Computed values

DFT (PBEsol) run on ScAg2O4 in I41/a finished: unit-cell volume (28 atoms) = 317.6 Å³
DFT (PBEsol) run on rhombohedral Al8As3PSb4 in R3m, rhombohedral finished: unit-cell volume (hexagonal axes) = 1233 Å³, number of formula units Z = 3
SevenNet-l3i5 (machine-learned potential) run on V3Mn3Sb2 in R32 finished: unit-cell volume (hexagonal axes) = 348.9 Å³, number of atoms in the cell = 24, volume per atom = 14.54 Å³
PET-MAD-S 1.6 (machine-learned potential) run on LiBeSb in P63/mmc finished: unit-cell volume (Z = 2) = 118.2 Å³
MACE-MPA-0 (machine-learned potential) run on Y2ScNbO7 in Cmcm finished: unit-cell volume = 573.9 Å³, number of atoms in the cell = 44
DFT (PBE) run on tetragonal Ga2NSb in P-4m2, tetragonal finished: unit-cell volume (Z = 1) = 78.37 Å³, volume per atom = 19.59 Å³
r2SCAN+D3(BJ) run on MoNbAl4 in P2 finished: unit-cell volume = 282.8 Å³, number of atoms in the cell = 18
MACE-MPA-0 (machine-learned potential) run on hexagonal Ga2VZr6 in P-62m, hexagonal finished: unit-cell volume (Z = 1) = 182.5 Å³
DFT (PBEsol) run on monoclinic ordered Ga0.5Al0.5As0.5P0.25Sb0.25 in P2, monoclinic finished: unit-cell volume = 188.3 Å³, number of atoms in the cell = 8
r2SCAN+D3(BJ)-ATM run on hexagonal TaZr2 in P6/mmm, hexagonal finished: unit-cell volume = 61.94 Å³, number of atoms in the cell = 3, volume per atom = 20.65 Å³
SevenNet-0+D3(BJ) (machine-learned potential) run on Ga4TeSe2S in P3m1 finished: unit-cell volume = 200.3 Å³, number of formula units Z = 1
WC run on tetragonal Ag8Pt in I4/mmm, tetragonal finished: unit-cell volume = 299.3 Å³, number of atoms in the cell = 18
DFT (PBEsol) run on tetragonal O4SnZn2 in I-42d, tetragonal finished: unit-cell volume (28 atoms) = 349.6 Å³
MS1 run on tetragonal Pd2SnTi in I4/mmm, tetragonal finished: unit-cell volume (8 atoms) = 130.7 Å³
DFT (PBEsol) run on tetragonal LaPbZr in P4/nmm, tetragonal finished: unit-cell volume = 172.0 Å³, number of atoms in the cell = 6
rVV10 run on rhombohedral CCuF3O3S in R-3, rhombohedral finished: unit-cell volume (hexagonal axes, 54 atoms) = 686.3 Å³